DFT results

| Compound | Functional | Remark | Valence band offset ΔE_v (positive if lower in the substrate) [eV] | Conduction band offset ΔE_c (positive if lower in the substrate) [eV] |
|---|---|---|---|---|
| film of BeTe(110) on Ge(110), lattice match 2 | r2SCAN+rVV10 with HSE06 band edges | this method missed its lab check | -1.05 | 0.66 |